{"formula": "Na2FeIrO6", "sg": "Cm", "xc": "r²SCAN+U", "unit cell volume [Å³]": 219.0, "number of formula units Z": 2}
{"formula": "RhTiVO6", "sg": "P42nm", "xc": "r²SCAN+U", "unit cell volume [Å³]": 184.1, "number of atoms in the cell": 18}
{"formula": "indium niobate (InNbO₄)", "sg": "Pban", "xc": "PBEsol", "unit cell volume [Å³]": 138.2, "number of formula units Z": 2}
{"formula": "TiTa₆W₅", "sg": "Immm", "xc": "r2SCAN", "unit cell volume (Z = 2) [Å³]": 405.3, "volume per atom [Å³]": 16.89}
{"formula": "CdZnS2", "sg": "I-42d", "xc": "r2SCAN", "unit cell volume [Å³]": 354.5, "number of atoms in the cell": 16}
{"formula": "CsRbAl₆Ge₂Sb₄", "sg": "Pm", "xc": "HSE06", "unit cell volume [Å³]": 419.9, "number of formula units Z": 1}
{"formula": "Ba₂Ta₂TeO₁₀", "sg": "Pbca", "xc": "r2SCAN", "unit cell volume [Å³]": 904.8, "number of formula units Z": 4, "volume per atom [Å³]": 15.08}
{"formula": "GaB5N4As2", "sg": "P3m1", "xc": "LDA", "unit cell volume [Å³]": 133.4, "number of atoms in the cell": 12}
{"formula": "CdMoIr2", "sg": "P4/mmm", "xc": "r2SCAN", "unit cell volume [Å³]": 62.57, "number of formula units Z": 1, "volume per atom [Å³]": 15.64}
{"formula": "yttrium orthoaluminate perovskite", "xc": "PET-MAD-S 1.6 (machine-learned potential)", "unit cell volume (20 atoms) [Å³]": 203.7, "volume per atom [Å³]": 10.19}
{"formula": "C₃H₆N₁₄O₂", "sg": "P-1", "xc": "r²SCAN+rVV10", "unit cell volume (Z = 2) [Å³]": 472.0}
{"formula": "BaYPuO₆", "sg": "P-31c", "xc": "r²SCAN+U", "unit cell volume (Z = 2) [Å³]": 317.0}